Simulation summary

At the hybrid DFT (HSE06) level, Na5PaS5 (space group C2/m) shows a computed least direct gap of 3.16 eV, a computed band gap with spin-orbit coupling of 2.91 eV and a computed least direct gap with spin-orbit coupling of 2.94 eV.

According to DFT (r2SCAN), ScHfAs2 (space group I41/amd) has a states at the Fermi level of 0.38 per eV per atom.

At the DFT (r2SCAN) level, LaSc2Cu9 (space group P63/mmc) shows a states at the Fermi level of 0.70 per eV per atom.

At the DFT (r2SCAN) level, Zr6In2ON (space group I4/mmm) shows an absorption of a small sphere in water (400 to 700 nm) of 12 μm²/μm³ and an absorption of a small sphere in water (700 to 1350 nm) of 6.8 μm²/μm³.

At the r2SCAN+D3(BJ) level, GaAlInB2N5 (space group Cm) (remark: doubtful: it includes the strain energy of another functional's geometry) shows an energy of mixing from GaAl2B2N5 and GaIn2B2N5 in the Cm structure of 38.59 meV/atom.

At the r2SCAN+U level, Rb4BaMn3F12 (space group Im-3m) shows an energy above hull of 77 meV/atom and a density of 4.12 g/cm³.

According to r2SCAN with spin–orbit coupling, ScAgSn (space group P-62m) (remark: The undoped crystal's own electrons and holes change the coefficient by 10 μV/K or more up to 10²¹ per cm³ at 300 K, up to 10²¹ at 600 K and up to 10²¹ at 900 K, and the second set's often at heavier doping and lower temperature too. Those values, of which some even have their sign reversed, hang on the overlap, and on giving electrons and holes the same relaxation time. r2SCAN can close a real gap. HSE06 gives these bands no gap) has a undoped Seebeck coefficient (a, 300 K) of 1 μV/K, a undoped Seebeck coefficient (a, 600 K) of 10 μV/K, a undoped Seebeck coefficient (a, 900 K) of 24 μV/K, a undoped Seebeck coefficient (c, 300 K) of -20 μV/K, a undoped Seebeck coefficient (c, 600 K) of -19 μV/K and a undoped Seebeck coefficient (c, 900 K) of -6 μV/K.

According to r2SCAN with HSE06 band edges, YRh5 on InGaP2(001) (remark: this method failed its lab check) has an electron barrier of 0.85 eV and a hole barrier of 0.88 eV.

At the r2SCAN+rVV10 level, α-Ga (001) deposited on cubic SrO (100) shows a shortest distance across of 2.02 Å and an interface dipole of 2.78 eV.

According to DFT (r2SCAN), CoSi2 (space group Cmce) has a mean Bader basin volume (Co) of 12.4 Å³ and a mean Bader basin volume (Si) of 12.1 Å³.

According to SCAN+rVV10, AgAuSn2 (space group P4/mmm) (cell parameters taken from AgInSn2) (remark: doubtful: it relaxed to a cell whose proportions differ from the given one's by over 8%) has a density of states within about 0.2 eV of the Fermi level of 0.344 states/eV per atom and a mean Fermi velocity of 9.757 10⁵ m/s.

According to r2SCAN shifted to the HSE06 gap, Pm5SmN6 (space group C2/m) (remark: 4f levels left out) has a computed onset above band gap of 0.18 eV, an onset of direct absorption at 10 per μm of 0.83 eV, a direct absorption at 589 nm of 24 per μm and an efficiency of an ideal solar cell 0.5 μm thick by direct absorption of 17.3 %.

According to r2SCAN+rVV10, the (0 0 1) face of K3BAs2 (space group C2/c) (K termination above As) has an empty surface states below conduction bottom of 0.33 eV and a tensile surface stress averaged over directions of 0.2 N/m.

At the DFT (r2SCAN) level, Ta3Mo3N4 (space group P4mm) shows an absorption of a small sphere in water (400 to 700 nm) of 14 μm²/μm³ and an absorption of a small sphere in water (700 to 1350 nm) of 4.6 μm²/μm³.

At the DFT (r2SCAN) level, NaLaMgWO6 (space group Pc) shows a bulk modulus of 141 GPa.

According to optB88-vdW, InCu (space group P63/mmc) has a formation energy of 0.03 eV/atom.

At the r2SCAN+rVV10 level, C15 KBi2 shows an elastic constant (C11) of 45.9 GPa, an elastic constant (C12) of 28.8 GPa and an elastic constant (C44) of 9.7 GPa.

According to DFT (r2SCAN), Au5Zn3 (space group Immm) has a formation energy of -0.17 eV/atom.

According to DFT (r2SCAN), kesterite Ag2ZnGeS4 (temp. 300 K) has a lattice thermal conductivity of 0.74 W/(m K), an isotopically pure lattice thermal conductivity of 0.75 W/(m K), a lattice thermal conductivity in 100 nm grains of 0.64 W/(m K), a lattice thermal diffusivity of 0.42 mm²/s, an isochoric heat capacity of 1.76 MJ/(m³ K) and a heat capacity weighted anharmonic linewidth percent of frequency of 4.2.

According to r2SCAN+rVV10 shifted to the HSE06 gap, C3H10Br3HgN (space group P21/c) has an onset of direct absorption at 1 per μm of 3.80 eV, a computed onset above band gap of 0.02 eV, an onset of direct absorption at 10 per μm of 4.01 eV, a direct absorption at 589 nm of 0.00 per μm and an efficiency of an ideal solar cell 0.5 μm thick by direct absorption of 0.3 %.

According to BEEF-vdW, Ti3Ge (space group I4/mmm) has an elastic constant C13 of 78.73 GPa, an elastic constant C33 of 209.1 GPa, an elastic constant C44 of 83.86 GPa and a Poisson's ratio (Hill average) of 0.281.

According to MACE-MPA-0 (machine-learned potential), TiNb2Cr (space group P4/mmm) (on the lattice of TiV2Cr) has a lowest optical phonon at the zone centre (negative if imaginary) of 146.1 cm⁻¹.

According to DFT (r2SCAN), SrSiF6 (space group R-3) has a formation energy of -3.73 eV/atom.

According to hybrid DFT (HSE06), Ni2Cd3 (space group P-3m1) has a lowest optical phonon at the zone centre (negative if imaginary) of 93.12 cm⁻¹.

At the DFT (r2SCAN) level, Ca4H5F3 (space group P-43m) shows a computed band gap of 3.83 eV.

According to DFT (r2SCAN), Y2RhPtSi4 (space group Amm2) has a plasma frequency of 4.94 eV, a rms Fermi velocity of 7.02 ×10⁵ m/s, a resistivity times mean free path of 14.8 ×10⁻¹⁶ Ω m², a lowest plasma frequency of 3.00 eV, a highest plasma frequency of 5.74 eV and a resistivity times mean free path along best axis of 11.2 ×10⁻¹⁶ Ω m².

According to DFT (r2SCAN), Y2Cu3Al9 (space group C2/c) has a states at the Fermi level of 0.34 per eV per atom.

According to DFT (PBEsol), Mg3Ga2O6 (space group R3m) has an electron effective mass of 0.28 m_e.

According to rMS-RPBEl, Al2PBi (space group R-3m) has a reflectance at 589 nm of 53.82 %, a refractive index at 589 nm of 3.919, an extinction coefficient at 589 nm of 3.122, a refractive index at 193 nm of 0.724 and an extinction coefficient at 193 nm of 2.517.

At the DFT (r2SCAN) level, the (100) surface of C15 LaPt2 (space group Fd-3m) (ending in half a plane of La over 2 Pt) shows an outer atoms move out from slab middle (La) of -0.20 Å.

According to r2SCAN+rVV10, C14H11CrNO2 (space group P-1) has an energy above hull of 282 meV/atom, a cohesive energy of 5.22 eV/atom and a density of 1.67 g/cm³.

At the hybrid DFT (HSE06) level, MnCoPt6Ni (space group Fmm2) (remark: doubtful: it includes the strain energy of another functional's geometry) shows a formation energy of -0.43 eV/atom.